First-principles data

1. HfZrVN₃ (P3m1, trigonal): DFT (PBEsol) (remark: not the ground state; doubtful) lowest zone-center optical phonon frequency (negative if imaginary) 127.3 cm-1
2. CdAl₄As₄Se (R3m, rhombohedral), cadmium vacancy defect, in the growth that favours it most: r2SCAN with HSE06 band edges (remark: further charges may be stable) defect formation energy of the -1 charge state for EF at the valence band edge 2.28 eV, defect formation energy of the -2 charge state for EF at the valence band edge 3.36 eV
3. MoRu₇ (P-6m2, hexagonal), at 300 K: r2SCAN meta-GGA (remark: metallic, and in good metals electrons carry most of the heat; the lattice part leaves out scattering by electrons, so may be too high) carrier thermal conductivity at 300 K according to the Wiedemann–Franz law 56 W/(m·K), κL 28 W/(m·K), phonon thermal conductivity of the isotopically pure crystal 43 W/(m·K), polycrystalline lattice thermal conductivity (100 nm grain size) 19 W/(m·K), thermal diffusivity of the lattice 9.9 mm²/s, volumetric heat capacity at constant volume 2.81 MJ/(m³ K), anharmonic phonon linewidth as a percentage of phonon frequency (weighted by heat capacity) 0.20
4. Na₂Mg₂FeH₈ (Pbam, orthorhombic): r2SCAN shifted to the HSE06 gap long-wavelength limit of the optical refractive index n∞ 1.81, high-frequency dielectric constant ε∞ 3.26, optical constant n at 589 nm 1.84, Δn(λ → ∞) 0.084, birefringence at a wavelength of 589 nm 0.092, Abbe number 31
5. β-WB (Cmcm): PBEsol+SOC plasma frequency 7.2 eV, vF,rms 0.69 ×10⁶ m/s, density of states at the Fermi level for both spins 0.42 per eV per atom, electron-phonon coupling parameter λep 0.68, electron–phonon transport coupling constant λtr 0.72, λtr-weighted median phonon energy 19 meV
6. Ca3SbN (P63/mmc), (21-30) surface: r2SCAN+rVV10 (remark: may be polar) surface energy γ 1.17 J m-2
7. MoFe₄Ir (F-43m, cubic): r2SCAN meta-GGA interband imaginary permittivity ε″ at 3 eV 22, interband imaginary permittivity ε″ at 5 eV 11
8. BaNiO3 (P63mc), +3% uniaxial strain along [11-20], other dimensions held: HSE06+BSE photon energy of the first optically allowed exciton resonance 2.799 eV
9. NbW₅Mo₆ (Immm, orthorhombic): r2SCAN meta-GGA mean Bader atomic volume of niobium 13.8 Å³, mean Bader atomic volume of tungsten 16.8 Å³, mean Bader atomic volume of molybdenum 15.5 Å³
10. RhPt₆Sn (P4/mmm, tetragonal): r2SCAN meta-GGA total DOS at the Fermi energy calculated with SOC 0.94 per eV per atom
11. calcite-type InBO3 (R-3c): G0W0 from r2SCAN calculated difference between the direct and fundamental G0W0 band gaps without excitonic effects 0.49 eV
12. NiRh4CuIn2 (P4/mmm): r2SCAN meta-GGA compression modulus 189 GPa
13. AcTaO4 (Cmc21): HSE06 hybrid DFT calculated bandgap 4.81 eV
14. GdHO₂ (P2₁/m, monoclinic): r2SCAN meta-GGA calculated bandgap 4.15 eV
15. Li₂ZnGeS₄ (Pc, monoclinic), hole carriers: r2SCAN+SOC (PF/τ)_max (300 K) 10 ×10¹⁰ W/(m K² s), (PF/τ)_max (600 K) 22 ×10¹⁰ W/(m K² s), (PF/τ)_max (900 K) 27 ×10¹⁰ W/(m K² s)
16. B12AsP (R3m): DFT (PBEsol) compression modulus 197 GPa
17. CaInAs (P4/nmm): r2SCAN+rVV10 interband imaginary permittivity ε″ at 3 eV 7.6, interband imaginary permittivity ε″ at 5 eV 7.9
18. NiZr4(PO4)6 (Pc): r2SCAN+U calculated smallest valence-to-conduction band separation at the same k-point 3.42 eV
19. K₃TlTe₄ (Immm, orthorhombic): r2SCAN+rVV10 E_form -0.74 eV atom⁻¹
20. Ca₈Ni₂Ag (P-1, triclinic): r2SCAN meta-GGA (remark: metallic, and in good metals electrons carry most of the heat) ratio of bulk modulus to shear modulus 2.16, P-wave velocity VP 3.93 km/s, shear-wave speed cs 2.11 km/s, mean sound velocity vm 2.35 km/s, TD 222 K, minimum lattice thermal conductivity 0.45 W/(m·K)
21. ScTiCu (P4/nmm, tetragonal): PET-OMAD-S (machine-learned potential) volume per atom 16.8 Å^3/atom
22. Cd₅STe₂Se₂ (P1, triclinic): PET-OMAD-S (machine-learned potential) G_Hill 14.31 GPa, VRH-averaged elastic modulus E 39.02 GPa, maximum phonon frequency at Γ (simulation cell) 258.9 cm-1, alloy formation enthalpy from the I-4 parent compounds Cd₅STe₄ and Cd₅SSe₄ 6.050 meV per atom, Voigt-Reuss-Hill Poisson ratio ν_VRH 0.363, longitudinal wave velocity of the polycrystalline aggregate 3.438 km/s
23. TbBS₃ (Pna2₁, orthorhombic), at 600 K: r2SCAN meta-GGA frequency below which phonons contribute 50% of κL in 100 nm grains 44 cm-1, frequency below which phonons contribute 90% of κL in 100 nm grains 95 cm-1
24. HfO2 (Pca21), vacancy of O next to interstitial H: r2SCAN meta-GGA association energy (positive means attraction) for v_O[2+] + Hᵢ[+] ⇌ (v_O–Hᵢ)[3+] -0.14 eV, association energy (positive means attraction) for v_O[0] + Hᵢ[-] ⇌ (v_O–Hᵢ)[-] 0.76 eV, association energy (positive means attraction) for v_O[2-] + Hᵢ[-] ⇌ (v_O–Hᵢ)[3-] 0.56 eV
25. Ba3N2 (R-3c): DFT (PBEsol) lowest zone-center optical phonon frequency (negative if imaginary) 58.92 cm-1
26. Cu(110)/Ge₂As₂Te₅(0001) interface: r2SCAN+rVV10 closest atomic contact across the interface 2.57 Å, interface dipole Δ 0.287 eV
27. ZrAg on top of AlGaN₂(0001): r2SCAN with HSE06 band edges (remark: this method failed its lab check) Schottky barrier to the conduction band 1.72 eV, Schottky barrier to the valence band 2.46 eV
28. Sr₂HFBr₂ (P-4m2, tetragonal): HSE06 hybrid DFT calculated lowest direct bandgap 5.236 eV, directionally averaged hole effective mass (harmonic mean) 1.276 m0
29. Y₂HfCo₂ (Immm, orthorhombic): r2SCAN meta-GGA largest on-site spin moment (sphere-integrated) 0.82 μ_B
30. NbSe₂ (P-6m2, hexagonal): r2SCAN+rVV10 site-resolved magnetic moment (Nb) 0.55 μ_B
31. VMoO5 (P4/n): r2SCAN+U+rVV10 shifted to the HSE06 gap photon energy at which the direct absorption coefficient reaches 1 μm⁻¹ 3.24 eV, calculated absorption onset relative to the band gap 0.10 eV, photon energy at which the direct absorption coefficient reaches 10 μm⁻¹ 3.64 eV, direct contribution to the absorption coefficient at 589 nm 0.00 per μm, theoretical maximum power conversion efficiency of a 0.5 μm thick solar cell from direct absorption 2.5 %
32. FeAl₂O₄ (110) (I4₁/amd, tetragonal), top layer a half-occupied layer of Fe, then 2 O, from the bulk band edges: r2SCAN+U E_vac − E_VBM 4.20 eV